{"compound": "carbon dioxide", "space_group": "R-3c", "method": "HSE06+D3(BJ)", "unit cell volume (hexagonal axes, Z = 24) [Å³]": 1113}
{"compound": "Nb4Co3Ni3Ti2", "space_group": "Pm", "method": "DFT-PBEsol", "unit cell volume [Å³]": 159.9, "number of formula units Z": 1}
{"compound": "V₂WO₇", "space_group": "Cm", "method": "r²SCAN+U", "unit cell volume [Å³]": 742.8, "number of formula units Z": 6}
{"compound": "Fe₆TlGe", "space_group": "P4/mmm", "method": "hybrid DFT (HSE06)", "unit cell volume [Å³]": 113.0, "number of formula units Z": 1, "volume per atom [Å³]": 14.13}
{"compound": "CdGa₂ZrO₆", "space_group": "C2/c", "method": "DFT (r2SCAN)", "unit cell volume [Å³]": 920.0, "number of formula units Z": 8, "volume per atom [Å³]": 11.50}
{"compound": "CsCoScSe3", "space_group": "Cmcm", "method": "r²SCAN+rVV10", "unit cell volume (24 atoms) [Å³]": 647.3}
{"compound": "ordered Mn₂Ga₀.₅Al₀.₅", "space_group": "Cmmm", "method": "SevenNet-l3i5 (machine-learned potential)", "remark": "doubtful: it relaxed to a cell whose proportions differ from the given one's by over 8%", "unit cell volume (12 atoms) [Å³]": 146.4}
{"compound": "Ta₂CSe₂", "space_group": "P-3m1", "method": "r²SCAN+rVV10", "unit cell volume [Å³]": 86.35, "number of atoms in the cell": 5, "volume per atom [Å³]": 17.27}
{"compound": "K₂AgSbBr₆", "space_group": "Fm-3m", "method": "PET-OMat-S (machine-learned potential)", "unit cell volume [Å³]": 1425, "number of atoms in the cell": 40, "volume per atom [Å³]": 35.63}
{"compound": "PbSnSeS", "space_group": "C2", "method": "PET-OMAD-S (machine-learned potential)", "unit cell volume (16 atoms) [Å³]": 420.9}
{"compound": "SmO(OH)", "space_group": "P63mc", "method": "vdW-DF-cx", "unit cell volume (Z = 2) [Å³]": 90.48}
{"compound": "Sr₂AgMg", "space_group": "P2₁/m", "method": "hybrid DFT (HSE06)", "unit cell volume [Å³]": 291.4, "number of atoms in the cell": 8}
{"compound": "AgHgOI", "space_group": "I2₁2₁2₁", "method": "r²SCAN+D4", "unit cell volume [Å³]": 398.7, "number of atoms in the cell": 16}
{"compound": "Ho6Mn23", "space_group": "Fm-3m", "method": "DFT (r2SCAN)", "unit cell volume [Å³]": 2045, "number of formula units Z": 4}
{"compound": "Zr₁₀Ga₆N", "space_group": "P-31m", "method": "MACE-MPA-0 (machine-learned potential)", "unit cell volume (17 atoms) [Å³]": 319.1}
{"compound": "K2BaSrAs2", "space_group": "R3m", "method": "r²SCAN+rVV10", "unit cell volume (hexagonal axes) [Å³]": 670.3, "number of atoms in the cell": 18, "volume per atom [Å³]": 37.24}